Computed values

[r2SCAN+rVV10] TeO3 (tellurium trioxide) [C2/m, No. 12]: formation energy relative to the convex hull = 72 meV atom⁻¹, E_coh per atom = 3.71 eV per atom, calculated density = 5.39 g/cm³, formation energy per atom including spin-orbit coupling = -0.926 eV per atom [experiment: TeO3 (R-3c): density 5.07 g/cm³, formation enthalpy -348 kJ/mol, or -0.902 eV/atom (298 K)]